Q: What does r²SCAN+rVV10 give for monoclinic Hg$_{3}$S$_{2}$Se$_{4}$Zn$_{3}$ (No. 5)?
A: The volume of the conventional unit cell (Z = 2) is 570.5 Å³.

Task: estimate the GGA-PBEsol result for rhombohedral Co (No. 166).
Answer: cell volume (hexagonal axes) 93.34 Å³, number of atoms in the cell 9 and volume per atom 10.37 Å³

Q: What does rev-vdW-DF2 give for trigonal O$_{8}$SnW$_{2}$ (No. 164)?
A: The conventional cell volume is 175.5 Å³ and the number of formula units Z is 1.

Task: estimate the GGA-PBEsol result for CoNiSbI (P3m1).
Answer: unit cell volume (4 atoms) 70.52 Å³

Task: estimate the r²SCAN+rVV10 result for orthorhombic Cr$_{2}$CsF$_{7}$ (No. 63).
Answer: unit cell volume (Z = 4) 614.4 Å³ and volume per atom 15.36 Å³

Q: What does r²SCAN give for NbV2Ru (Fm-3m)?
A: The unit cell volume (Z = 4) is 228.0 Å³.

Q: What does r²SCAN+rVV10 give for Cs2PtICl3 (Amm2)?
A: The cell volume V is 527.2 Å³, the number of atoms in the cell is 14 and the volume per atom is 37.66 Å³.

Q: What does r²SCAN give for monoclinic AlCsS$_{2}$ (No. 15)?
A: The unit cell volume is 1812 Å³ and the number of atoms in the cell is 64.

Q: What does r²SCAN give for trigonal SbSn$_{4}$ (No. 164)?
A: The volume of the conventional unit cell is 347.6 Å³ and the number of formula units Z is 2.

Q: What does GFN1-xTB (tight binding) give for SiGe (C2/c)?
A: The unit-cell volume (16 atoms) is 369.6 Å³.

Q: What does GGA-PBE give for VTaMoNbO8 (Cmm2)?
A: The unit-cell volume is 278.3 Å³ and the number of formula units Z is 2.

Q: What does HSE give for orthorhombic Al$_{2}$GaSb$_{3}$ (No. 44)?
A: The unit cell volume (Z = 2) is 350.9 Å³.